Calculated properties

1. tetragonal Ge1 Lu1 Zr1 (space group I4/mmm): DFT-r2SCAN unit cell volume (Z = 4) 262.0 Å³
2. trigonal Cr2 S7 Ta2 (space group P3): DFT-r2SCAN unit cell volume (Z = 2) 418.0 Å³
3. orthorhombic Au2 Cd1 Se2 Si1 Te2 (space group Fmm2): r²SCAN50 cell volume V 869.9 Å³, number of atoms in the cell 32
4. tetragonal Ga1 Lu5 Pt2 (space group I4/mcm): DFT-r2SCAN unit-cell volume (32 atoms) 735.7 Å³, volume per atom 22.99 Å³